Simulation summary

Crystal; Symmetry; Theory; Remark; Result
Ba₂Bi₅K₃O₁₅; R-3m, rhombohedral; r2SCAN+rVV10; -; total magnetization per formula unit 0.00 μ_B
Al₃CuPt₂Zr₃; P-62m, hexagonal; r²SCAN; -; magnetic moment per formula unit 0.00 μB
CsCl-type TmAu; Pm-3m; r²SCAN; other calculations of this phase find no net moment; magnetic moment 1.54 μB/formula unit
MoMn3AlAs4; Pm; r2SCAN+rVV10; the magnetic order is undecided; magnetic moment per formula unit 10.24 μB